Simulation summary

monoclinic BaSr2Mn2Si4O14 in C2, #5, (100) facet, terminated by half a plane of BaMn2, with 2 O beneath, from the bulk band edges / r2SCAN+U / valence band maximum below the vacuum level: 4.52 eV
Sr2Pd3CuAl4 in P-4m2 / r²SCAN / CIELAB lightness: 89 / a* value: -4 / b* (CIELAB color): 7 / C* (CIELAB color): 9